Calculations on CaAg2Sn2Te4 (R-3m) with PBE yield a volume of 30.5 Å³ per atom.

With PBEsol, we obtain for Ba2N (R-3m) (+6.75% shear deformation between [11-20] and [0001]) a density of states within about 0.2 eV of the Fermi level of 0.671 states/eV per atom, a mean Fermi velocity of 2.757 10⁵ m/s, a Drude plasma energy (mean over directions) of 2.234 eV, a resistivity times mean free path, ρλ (mean over directions) of 28.41 10⁻¹⁶ Ω m², an energy relative to the unstrained cell of 0.258 meV/atom and a shear stress of 0.038 GPa.